Q: What does PET-MAD-S 1.6 (machine-learned potential) give for Sc2TaNbN4 (#156)?
A: The cell volume is 173.3 Å³ and the number of atoms in the cell is 16.

Q: What does EAM (force field) give for WPt2Cu (#47)?
A: The cell volume (4 atoms) is 59.04 Å³.

Task: estimate the rev-vdW-DF2 result for YNi (Cmcm) (remark: doubtful: it relaxed to a cell whose proportions differ from the given one's by over 8%).
Answer: cell volume (8 atoms) 157.1 Å³

Task: estimate the LDA result for VNbCO (#160).
Answer: cell volume (hexagonal axes, Z = 3) 120.6 Å³ and volume per atom 10.05 Å³

Task: estimate the PBEsol result for Ir2Pb5 (#15).
Answer: cell volume (28 atoms) 673.2 Å³

Q: What does r2SCAN+rVV10 give for Rb3FeCl5 (Cmcm)?
A: The cell volume (36 atoms) is 989.6 Å³.

Q: What does PBEsol give for HgBi2 (P-3m1)?
A: The cell volume is 91.62 Å³ and the number of formula units Z is 1.

Q: What does EAM (force field) give for PtNi5 (#65)?
A: The cell volume is 134.5 Å³, the number of formula units Z is 2 and the volume per atom is 11.21 Å³.

Task: estimate the r2SCAN result for B2Se3 (Cc).
Answer: cell volume (20 atoms) 342.6 Å³ and volume per atom 17.13 Å³

Q: What does HSE06+D3 give for nitrogen (#167) (remark: doubtful: two programs disagree under rev-vdW-DF2)?
A: The cell volume (hexagonal axes) is 1010 Å³ and the number of atoms in the cell is 48.

Q: What does HSE06+D3 give for Na4CaBi2 (#11)?
A: The cell volume (14 atoms) is 383.5 Å³.

Q: What does M06-SX give for zirconia (#137)?
A: The cell volume is 68.09 Å³ and the number of formula units Z is 2.